DFT results

Formula	Space group	Method	Unit cell volume (56 atoms) [Å³]	Volume per atom [Å³]
cubic TlCr2O4 (thallium chromium oxide)	Fd-3m	r2SCAN+U	687.1	12.27